First-principles data

scheelite-type YAsO4 in No. 88, temperature: 300, grain: 20, mass of: As, mass: 50.9 by Boltzmann equation in r2SCAN, with As's mass set to 50.9 -> κ_l,avg (T = 300 K, grain size 20 nm, BTE/r2SCAN, mass of one species altered) 4.62 W/m·K